Computed values

DFT-r2SCAN gives kotoite (magnesium orthoborate) a rate of change of the band gap with pressure of 68.1 meV/GPa, a computed band gap volume deformation potential of -9.17 eV, a computed direct band gap deformation potential ∂Eg,dir/∂ln V of -9.31 eV and an inverse volume compressibility of 135 GPa. r²SCAN+rVV10 gives C₈H₁₀N₄NiO₆S₂ (P1̄) a rate of change of the band gap with pressure of 20.4 meV/GPa, a computed band gap volume deformation potential of -0.60 eV, a computed direct band gap deformation potential ∂Eg,dir/∂ln V of -0.60 eV, a volume scaling exponent of the magnetic moment of -0.02 and an inverse volume compressibility of 29.6 GPa.